| Compound | Symmetry | Method | Result |
|---|---|---|---|
| Zr4CN | Cmmm | PBEsol | unit cell volume (Z = 2) 194.4 Å³ |
| SnZrO₄ | Cmmm | PBEsol | cell volume V 150.0 Å³; number of formula units Z 2 |